DFT results

| crystal | space group | case | theory | remark | result |
|---|---|---|---|---|---|
| lead titanium oxide (Pb2Ti3O8) | C2/m | Nb incorporated on the Ti sublattice, 4h position, fractional coordinates 0, 0.26, 0.5 | r2SCAN+rVV10 with HSE06 band edges | - | zero-phonon line for hole capture in charge state 0 2.16 eV |
| aluminum vanadium oxide (AlVO4) | P-1 | O vacancy, lattice site 2i, frac. coords [0.16, 0.37, 0.67] | r2SCAN with HSE06 band edges | further charges may be stable | 0–0 transition energy for electron capture starting from charge state +2 2.61 eV; Franck-Condon shift d_FC for capture of an electron by a center of charge +2 0.91 eV; mean energy of the phonons coupled to electron capture by a center of charge +2 77 meV; Huang–Rhys factor S (lower bound, electron capture, q = +2) 11.9; classical barrier for nonradiative electron capture in the +2 charge state 0.79 eV; emission maximum assuming radiative electron capture by a center of charge +2 1.70 eV |
| chalcopyrite ZnSiP2 | I-42d | O incorporated on the P sublattice | r2SCAN with HSE06 band edges | - | zero-phonon line for hole capture in charge state -1 1.20 eV; relaxation energy for hole capture in charge state -1 0.31 eV; mean phonon energy of the q → q + 1 hole-capture transition with q = -1 39 meV; classical NMP hole-capture barrier (initial charge state -1) 0.64 eV; E_em (radiative h⁺ capture, initial charge -1) 0.89 eV; PL band width W(300 K) for hole capture by the -1 state 0.32 eV |
| Ga2GeO5 | Cmcm | Al incorporated on the Ge sublattice | r2SCAN with HSE06 band edges | further charges may be stable | 0–0 transition energy for electron capture starting from charge state 0 3.16 eV; Franck-Condon shift d_FC for capture of an electron by a center of charge 0 1.37 eV; mean energy of the phonons coupled to electron capture by a center of charge 0 60 meV; Huang–Rhys factor S (lower bound, electron capture, q = 0) 22.9; classical barrier for nonradiative electron capture in the 0 charge state 0.58 eV; emission maximum assuming radiative electron capture by a center of charge 0 1.79 eV |